DFT results

rhombohedral Mg3ScGaO6 (space group R3m) by GGA-PBEsol -> conventional cell volume (hexagonal axes) 379.6 Å³, number of formula units Z 3
cubic Na3AsS4 (space group I-43m) by PET-MAD-S 1.6+D3(BJ) (machine-learned potential) -> conventional cell volume 336.4 Å³, number of atoms in the cell 16
orthorhombic SbH (space group Aem2) by r2SCAN+D3(BJ) -> conventional cell volume 163.9 Å³, number of formula units Z 4
monoclinic Cs2CoP4O12 (space group P2_1/c) by r2SCAN+U -> conventional cell volume 1249 Å³, number of atoms in the cell 76, volume per atom 16.44 Å³
orthorhombic Sc2Pt3Zn (space group Cmmm) by r2SCAN meta-GGA -> conventional cell volume 195.4 Å³, number of atoms in the cell 12, volume per atom 16.28 Å³
monoclinic As4O2Se3S (space group Cm) by HSE06+D3 -> conventional cell volume 413.8 Å³, number of formula units Z 2
Ta4NbMo (space group Amm2) by r2SCAN meta-GGA -> conventional cell volume (12 atoms) 210.7 Å³, volume per atom 17.56 Å³
orthorhombic ordered CrSn0.5Ge1.5 (space group Amm2) by GGA-PBEsol (remark: doubtful: it relaxed to a cell whose proportions differ from the given one's by over 8%) -> conventional cell volume (12 atoms) 176.9 Å³
PdFe2B (space group Cmcm) by GGA-PBEsol -> conventional cell volume (16 atoms) 167.4 Å³
orthorhombic CO2 (space group Ima2) by GGA-PBEsol -> conventional cell volume 222.0 Å³, number of atoms in the cell 24
Ca16Si17N34 (space group F-43m) by r2SCAN meta-GGA -> conventional cell volume (Z = 4) 3371 Å³
Zn2SeTe (space group P3m1) by DFT-LDA -> conventional cell volume 100.4 Å³, number of atoms in the cell 4, volume per atom 25.09 Å³
InGa3BAs5 (space group Cm) by r2SCAN+D3(BJ)-ATM -> conventional cell volume (20 atoms) 430.0 Å³
MgAl2SnO6 (space group P-3m1) by HSE06+D3 -> conventional cell volume 112.2 Å³, number of formula units Z 1, volume per atom 11.22 Å³
tetragonal ordered In0.5Al0.5P (space group I-42d) by DFT-LDA -> conventional cell volume 355.7 Å³, number of atoms in the cell 16
monoclinic Mg3Lu4Co2 (space group P2/m) by GGA-PBEsol -> conventional cell volume (9 atoms) 194.8 Å³
Cu5Sn (space group R32) by HISS -> conventional cell volume (hexagonal axes, Z = 3) 243.5 Å³
tetragonal Ir3NiSi2 (space group P-4m2) by GGA-PBEsol -> conventional cell volume (6 atoms) 84.35 Å³
rhombohedral Ta2Mn3Co (space group R-3m) by r2SCAN meta-GGA -> conventional cell volume (hexagonal axes, 18 atoms) 247.1 Å³
cubic Ir7Sn (space group Fm-3m) by HSE03 -> conventional cell volume 469.9 Å³, number of formula units Z 4
orthorhombic Zr5TiNi3 (space group Fmmm) by r2SCAN meta-GGA -> conventional cell volume (Z = 8) 1274 Å³, volume per atom 17.70 Å³
SrLiIn2Sn (space group I4mm) by PET-OMat-S (machine-learned potential) -> conventional cell volume (Z = 2) 272.3 Å³
trigonal Li5Cu2Si2 (space group P-3m1) by r2SCAN+rVV10 -> conventional cell volume (9 atoms) 118.9 Å³, volume per atom 13.21 Å³
trigonal Sr2ZrVS6 (space group P-3m1) by SevenNet-0 (machine-learned potential) -> conventional cell volume 236.3 Å³, number of formula units Z 1